Formula	System	expt.	Functional	Remark	Highest-frequency Γ mode without LO–TO splitting [cm-1]
clausthalite (lead(II) selenide)	ε = -3.6% along [111], all other strain components zero	unstrained PbSe (NaCl type, Fm-3m): zone-centre TO phonon = 44 cm⁻¹ (77 K)	DFT-LDA	without LO-TO splitting	77